With r2SCAN+rVV10, we obtain for Ti4Ag9Ga3 [P4/mmm] (remark: the magnetic order is undecided) a magnetic moment of 0.00 μB/formula unit.

With r2SCAN meta-GGA, we obtain for orthorhombic ScPt2In2 [Pmmn] a magnetic moment of 0.00 μB/formula unit.

With r2SCAN+U, we obtain for monoclinic BaMnCrO6 [P2_1/m] (remark: the magnetic order is undecided) a magnetic moment of 3.00 μB/formula unit.

Calculations on Pb3Mn2O6 [R-3c] with PBE+U (remark: another spin order may be lower) yield a magnetic moment of 2.00 μB/formula unit.